Task: estimate the PBEsol result for SnPbSeS [No. 25].
Answer: volume of the unit cell 209.1 Å³ and number of formula units Z 2

Task: estimate the PET-MAD-S 1.6 (machine-learned potential) result for LiInO [No. 123].
Answer: volume of the unit cell 39.64 Å³, number of atoms in the cell 3 and volume per atom 13.21 Å³

Q: What does HSE06 give for AlCsH2 [No. 63]?
A: The volume of the unit cell is 384.4 Å³ and the number of formula units Z is 4.

Q: What does r2SCAN give for Mg2SnS4 [Pnma]?
A: The volume of the unit cell (Z = 4) is 612.4 Å³ and the volume per atom is 21.87 Å³.